Q: What does r2SCAN+rVV10 give for WSeS [P3̄m1]?
A: The specific heat capacity at room temperature is 0.226 kJ/(kg K).

Task: estimate the r2SCAN+U result for ZrWO4 [I41/amd].
Answer: specific heat capacity at room temperature 0.336 kJ/(kg K)